| Compound | Space group | System | Functional | Remark | Result |
|---|---|---|---|---|---|
| Fe$_{3}$Ni$_{12}$Ga | P4/mmm, tetragonal | - | DFT (r2SCAN) | - | average Fe Bader charge 0.53 e; average Ni Bader charge -0.17 e; average Ga Bader charge 0.43 e |
| RhPt$_{3}$Si$_{4}$ | Pm, monoclinic | - | DFT (r2SCAN) | - | interband ε$_{2}$ at 3 eV 18; interband ε$_{2}$ at 5 eV 13 |
| Al₂Cu₂NbTa | Amm2 | - | DFT (r2SCAN) | - | V$_{zz}$ at the Ta nucleus -6.48 ×10²¹ V/m²; electric field gradient asymmetry η at the tantalum nucleus 0.34; abs(C$_{Q}$) for Ta 496 MHz; highest Ta NQR frequency 105 MHz; V$_{zz}$ at the Nb nucleus -1.61 ×10²¹ V/m²; electric field gradient asymmetry η at the niobium nucleus 0.35 |
| BeHgGe2P4 | I-4 | - | r²SCAN+D3(BJ) | - | harmonic mean of the directional hole effective masses 0.216 m0 |
| Ti$_{2}$MnFePt$_{2}$Ga$_{2}$ | P$\bar{4}$m2, tetragonal | - | DFT (r2SCAN) | - | platinum 5d occupation number per atom 8.9; mean energy of the filled platinum 5d states measured from the Fermi level -4.62 eV; gallium 4s occupation number per atom 1.2; mean energy of the filled gallium 4s states measured from the Fermi level -7.86 eV; gallium 4p occupation number per atom 2.8; mean energy of the filled gallium 4p states measured from the Fermi level -3.97 eV |
| CaIrSn | Pnma | - | r²SCAN+rVV10 | - | ρ$_{calc}$ 9.05 g cm⁻³; E$_{hull}$ (compound itself excluded from the hull) -3 meV atom⁻¹; cohesive energy (E$_{coh}$) 5.06 eV atom⁻¹; DOS at E$_{F}$ 0.51 per eV per atom |
| AuRhS$_{2}$ | R$\bar{3}$m, rhombohedral | - | DFT (r2SCAN) | - | avg. Bader vol. (Au) 25.9 Å^3; avg. Bader vol. (Rh) 13.9 Å^3; avg. Bader vol. (S) 18.1 Å^3 |
| Au$_{2}$Cu$_{2}$SnIn | I4mm, tetragonal | - | hybrid DFT (HSE06) | - | formation energy -0.14 eV atom⁻¹ |
| C$_{7}$H$_{8}$O$_{9}$PbS | P$\bar{1}$, triclinic | - | r²SCAN+rVV10 | - | shear modulus G 10.5 GPa; Young's modulus 28.1 GPa; Poisson's ratio σ 0.33; ρ$_{calc}$ 3.10 g cm⁻³; bulk modulus (K) 20.0 GPa; Ranganathan–Ostoja-Starzewski anisotropy index 12 |
| MnFe2Si | Fm-3m | - | SevenNet-l3i5 (machine-learned potential) | - | formation energy -0.39 eV atom⁻¹ |
| chalcopyrite AgAlTe$_{2}$(101) grown on tetragonal AgInSe$_{2}$(101), fit 2 | - | - | r²SCAN+rVV10 | - | ideal work of adhesion 1.01 J/m²; minimum atom–atom separation across the interface 2.40 Å; dipole-induced energy shift at the interface 0.00 eV |
| Na$_{3}$CrZr$_{2}$S$_{6}$ | C2/m, monoclinic | - | DFT (r2SCAN) | - | magnetisation μ$_{0M}$ 0.15 T; DOS spin polarization at E$_{F}$ -84 % |
| CaLa$_{2}$Ga$_{2}$ | P4/mbm, tetragonal | - | DFT (r2SCAN) | - | (ρλ)_max (worst transport axis) 39.2 ×10⁻¹⁶ Ω m²; transport spin polarisation 7 % |
| Ti3InN | C2/m | (100) surface, 13.3 Å film | DFT (PBEsol) | - | surface energy γ 1.76 J/m² |
| V$_{2}$PdPt$_{3}$ | Pmm2, orthorhombic | - | DFT (r2SCAN) | - | largest magnetic moment from the spin density integrated over an atomic sphere 1.22 μB |
| CsRbMn$_{2}$Cl$_{6}$ | P6$_{3}$/mmc, hexagonal | - | r²SCAN+U+rVV10 | - | chlorine 3p occupation number per atom 5.7; occupied Cl 3p band center relative to the valence band maximum -2.04 eV |
| TeS$_{2}$ | R$\bar{3}$m, rhombohedral | - | r²SCAN+rVV10 | - | bulk modulus divided by modulus of rigidity 1.85; speed of sound (longitudinal) 3.60 km s⁻¹; transverse acoustic velocity 2.02 km s⁻¹; v$_{m}$ 2.25 km s⁻¹; Θ$_{D}$ 229 K; minimum lattice thermal conductivity κ$_{min}$ 0.50 W/(m·K) |
| BaAg$_{2}$O$_{2}$ | I4$_{1}$/amd, tetragonal | substitutional C impurity at the O site | r²SCAN with HSE06 band edges | - | unpaired electron count at charge +3 1; unpaired electron count at charge +2 0.00; unpaired electron count at charge +1 1; unpaired electron count at charge -1 1; unpaired electron count at charge -2 0.00 |
| RhCuGe$_{2}$ | Pmc2$_{1}$, orthorhombic | - | DFT (r2SCAN) | - | average Rh Bader charge -0.46 e; average Cu Bader charge 0.01 e; average Ge Bader charge 0.22 e |
| Hf$_{x}$Zr$_{1-x}$S$_{2}$ (x = 0.886) | P$\bar{3}$m1, trigonal | randomly mixed alloy | r²SCAN+rVV10 | - | ΔH$_{mix}$ 0.2 meV atom⁻¹; regular-solution interaction parameter 0.007 eV per shared site; ρ$_{calc}$ 5.75 g cm⁻³; (V − V$_{Vegard}$)/V$_{Vegard}$ -0.1 % |
| NaLiMnCl4 | Imma | - | r²SCAN+U | - | convex hull distance ΔE$_{hull}$ 15 meV atom⁻¹; ρ$_{calc}$ 2.39 g cm⁻³ |
| InSn | P4/mmm, tetragonal | +2% [100] uniaxial strain | DFT (PBEsol) | doubtful: the k-mesh, or the interpolation on it, may be too coarse | cell volume per atom 26.3 Å^3/atom |
| Hf2Ni3Rh3 | Pmmm | (001) surface, ending in HfNi over NiRh and, on the other side, ending in 2 Rh over HfNi | DFT (r2SCAN) | - | average surface energy 2.63 J/m²; average isotropic surface stress (positive = tensile) 2.7 N/m |
| Zr$_{3}$Nb$_{2}$Si$_{3}$O | P6$_{3}$/mcm, hexagonal | - | DFT (r2SCAN) | - | magnetic moment 0.00 μ_B/atom |